Computed values

[DFT-r2SCAN] KPo4Te3 in No. 221: minimum ħω_p over polarizations = 8.75 eV, ratio of the second-largest to the largest principal plasma energy = 1, solar absorptivity of a planar surface = 5 %, luminous transmittance in daylight (10 nm film) = 46 %, −Re(ε)/Im(ε) at a wavelength of 633 nm = 7.93, reflectance at 633 nm = 95 %
[DFT-r2SCAN] CoCuAl3 in No. 156, wavelength: 633, thickness: 10: minimum ħω_p over polarizations = 3.82 eV, ratio of the second-largest to the largest principal plasma energy = 1, reflectance at 633 nm = 37 %, −Re(ε)/Im(ε) at a wavelength of 633 nm = 0.00, lightness L* = 69, a* = 1